According to r²SCAN+rVV10, SrAcAlS4 (P21/m) has an electron effective mass m* of 0.65 mₑ. At the HSE level, substitutional In on the Al site ($\mathrm{In_{Al}}$) in Al$_{25}$Si$_{12.5}$O$_{62.5}$ glass (remark: this method missed its lab check; a learned potential made the glass; HSE06 spreads holes too much in silica; often inside a band) shows a σ[ε$_{vert}$(-1→-2) − E$_{VBM}$] over sites of 0.36 eV. According to r²SCAN, monoclinic ZnCd$_2$PbF$_8$ (P2/m, #10) has a Zn–F nearest-neighbor distance of 2.03 Å, a Cd–F nearest-neighbor distance of 2.21 Å and a Pb–F nearest-neighbor distance of 2.39 Å. At the r²SCAN+rVV10 level, monoclinic VCaCsS$_4$ (P2$_1$/m, #11) shows a calculated minimum direct band gap of 1.75 eV. According to r²SCAN, Rb2Mg3ScF12 (R-3m) has a Sc 3d partial density of states at the Fermi level per eV per Sc atom of 0.010 and a F 2p partial density of states at the Fermi level per eV per F atom of 0.70. At the r²SCAN+rVV10 level, the BeO$_2$H$_2$(011)/BaO(100) interface shows a work of separation W$_{sep}$ of 1.12 J/m^2, a minimum interfacial distance of 0.983 Å and an interface dipole barrier of 1.72 eV. At the r²SCAN+U level, cubic NpRbO$_3$ (Pm-3m, #221) shows a mean atomic volume of 16.0 Å³/atom. At the r²SCAN with HSE06 band edges level, a Mg vacancy ($\mathrm{V_{Mg}}$) in tetragonal MgAs$_2$ (I4$_1$22, #98) (at the allowed chemical potentials that minimize its formation energy) (remark: further charges may be stable) shows a defect formation energy at the valence band maximum (q = +2) of 1.84 eV, a defect formation energy at the valence band maximum (q = +1) of 1.99 eV, a defect formation energy at the valence band maximum (q = 0) of 2.12 eV, a defect formation energy at the valence band maximum (q = -1) of 2.79 eV and a defect formation energy at the valence band maximum (q = -2) of 3.51 eV. At the BLYP level, chalcopyrite CuGaTe2 (I-42d) shows a mean atomic volume of 30.4 Å³/atom. According to r²SCAN+rVV10, the Mo$_3$B$_2$(201)/Y$_3$Al$_5$O$_{12}$(110) interface has a minimum interfacial distance of 1.85 Å. At the r²SCAN level, Ba2CaCuGa2F14 (C2/c) shows a rigidity modulus of 31.0 GPa, a modulus of elasticity of 79.7 GPa, a Poisson's coefficient ν of 0.29, a density ρ of 4.84 g/cm³, an inverse volume compressibility of 62.0 GPa and a universal anisotropic index of 0.16. According to r²SCAN, orthorhombic Al$_3$Ga (Pmmm, #47) has a ΔH$_f$ of 0.05 eV/atom. According to r²SCAN, tetragonal AlScY$_2$C (P4/mmm, #123) has an interband imaginary permittivity ε″ at 3 eV of 13 and an interband imaginary permittivity ε″ at 5 eV of 6.1. According to GGA-PBEsol, tetragonal AgPdLu$_2$ (P4/mmm, #123) (at the lattice parameters of Sc$_2$PdAg) (remark: without LO-TO splitting) has a highest-frequency Γ mode without LO–TO splitting of 151 cm-1. At the HSE level, hexagonal AlPtMg$_2$ (P6$_3$/mmc, #194) (remark: without LO-TO splitting) shows a highest-frequency Γ mode without LO–TO splitting of 338 cm-1. At the PET-OMat-S (machine-learned potential) level, cubic NbCrBa$_2$O$_6$ (Fm-3m, #225) (uniaxially strained by -1.6% along [111]) (remark: not the ground state) shows a mean atomic volume of 13.5 Å³/atom.